DFT results

Crystal; Space group; Functional; Result
tetragonal GaHf2NbO8; I-4; r2SCAN; "unit cell volume 257.0 Å³; number of formula units Z 2"
trigonal Hf3Mo3C4Si2; P-3m1; SevenNet-l3i5 (machine-learned potential); unit cell volume (12 atoms) 158.9 Å³
triclinic SrTiO2(TeO3); P-1; r2SCAN; "unit cell volume 237.6 Å³; number of formula units Z 2"
tetragonal NaGa5S8; P-4; r2SCAN+rVV10; "unit cell volume 302.0 Å³; number of atoms in the cell 14; volume per atom 21.57 Å³"
orthorhombic CaNiPt; Imma; r2SCAN; "unit cell volume 201.4 Å³; number of atoms in the cell 12; volume per atom 16.78 Å³"
orthorhombic ordered MoIn0.5Ga0.5O4; Imm2; r2SCAN; "unit cell volume 271.1 Å³; number of atoms in the cell 24"
cubic YB6; Pm-3m; LDA; unit cell volume (7 atoms) 66.18 Å³
trigonal Bi2SbTe2S; P-3m1; MACE-MPA-0 (machine-learned potential); unit cell volume (Z = 1) 180.7 Å³
LiCaAlF6 (LiCAF); -; B3LYP; "unit cell volume 214.2 Å³; number of atoms in the cell 18"
rhombohedral Sn3CuAg2; R-3c; PET-MAD-S 1.6 (machine-learned potential); unit cell volume (hexagonal axes, Z = 6) 781.0 Å³
marokite (CaMn2O4); -; LDA; "unit cell volume 283.4 Å³; number of atoms in the cell 28; volume per atom 10.12 Å³"
Al2NP; P3m1; r2SCAN+D3(BJ); unit cell volume (12 atoms) 162.7 Å³